In3Se2S (Immm) was studied in DFT-r2SCAN, where its unit cell volume (12 atoms) equals 292.6 Å³. Within DFT-r2SCAN, Y4AuGa3 (Pmm2) is found to have a cell volume of 192.1 Å³, a number of formula units Z of 1 and a volume per atom of 24.01 Å³.